Simulation summary

CoVO₄ (No. 13)
functional: r2SCAN+U
cell volume: 108.2 Å³
number of atoms in the cell: 12